DFT results

crystal	space group	system	functional	remark	result
B19 TiAu	Pmma	-	r2SCAN	-	orbital-resolved DOS at EF for Ti 3d (eV⁻¹ per Ti atom) 1.11; orbital-resolved DOS at EF for Au 5d (eV⁻¹ per Au atom) 0.11
cobalt metaborate	C2/c, no. 15	antimony at the cobalt position, with 12.5% antimony	PBEsol	not the ground state	total spin magnetic moment of the cell 20 Bohr magnetons; max. atomic spin moment ms 2.555 Bohr magnetons
NaAgIn₂S₄	I4̄, no. 82	-	PBEsol+D3	-	lowest zone-center optical phonon frequency (negative if imaginary) 46.79 cm-1
Na₂CuCl₄	C2/m, no. 12	-	r2SCAN	-	ΔE to next VB (same spin) 0.08 eV
KPbTa2O6	Fm-3m	-2% uniaxial strain along [110]	PBEsol	-	V/N 13 Å^3/atom
Ce2SnO2	I4/mmm	-	r2SCAN	-	wavelength of the reflectance dip 440 nm; dip reflectivity R_dip 16 %
Sr2PdCu4Sb3	P-4m2	-	r2SCAN	-	Vzz at the Sr nucleus 0.99 ×10²¹ V/m²; EFG asymmetry parameter η at the Sr site 0.13; unsigned quadrupole coupling constant (QCC) of Sr 7.32 MHz; max. NQR freq. (Sr) 1.22 MHz; Vzz at the Pd nucleus 7.35 ×10²¹ V/m²; EFG asymmetry parameter η at the Pd site 0.00
Rb2Mg3SiAs4	C222	-	r²SCAN+rVV10	-	shear modulus μ 18.2 GPa; Young's modulus 44.9 GPa; Poisson's ratio σ 0.23; mass density 3.58 g/cm3; B 26.4 GPa; universal elastic anisotropy index 1.1
CsBiGeO₄	P2₁/m, no. 11	-	r2SCAN	-	VB1–VB2 splitting 0.00 eV
CaMgF₄	Cmc2₁, no. 36	-	r2SCAN	-	average electron effective mass 0.66 m_0
ordered Ta₀.₅Nb₀.₅Co₂	F4̄3m, no. 216	-	r2SCAN	-	reflectance at 450 nm 56 %; reflectance at 550 nm 58 %; reflectance at 633 nm 60 %; reflectance at 650 nm 60 %
Ba₂YFeO₆	Fm3̄m, no. 225	-	r²SCAN+U	-	O 2p electron count per atom (filled states) 5.1; oxygen 2p band centre (filled states only, valence band top at zero) -1.90 eV
CuIn₅Te₈	P4̄2m, no. 111	-	r²SCAN+rVV10	-	energy above hull (E_hull) 7 meV atom⁻¹; cohesion energy 3.07 eV per atom; mass density 5.76 g/cm3; DFT+SOC formation energy -0.391 eV per atom
LaSc₂Cu₆	P6/mmm, no. 191	-	r2SCAN	-	ε2 at 0.5 eV excluding the intraband (Drude) term 94; ε2 at 0.75 eV excluding the intraband (Drude) term 55; ε2 at 1 eV excluding the intraband (Drude) term 36; ε2 at 1.25 eV excluding the intraband (Drude) term 26; ε2 at 1.5 eV excluding the intraband (Drude) term 22; ε2 at 2 eV excluding the intraband (Drude) term 8.6
Na₂Mg₃F₈	C2/m, no. 12	-	r2SCAN	-	m*_DOS (electrons) 0.58 m_0; effective density of states in the conduction band at room temperature 1.1e+19 cm^-3; energy separation to the next conduction band 4.27 eV; hole eff. mass 11 m_0; hole DOS effective mass 18 m_0; hole effective density of states (Nv) at room temperature 2e+21 cm^-3
SrV2O6	C2/m	at 2 GPa	PBEsol	-	lowest zone-center optical phonon frequency (negative if imaginary) 99.70 cm-1; average ε∞ 5.211; static refractive index n(0) averaged over directions 2.283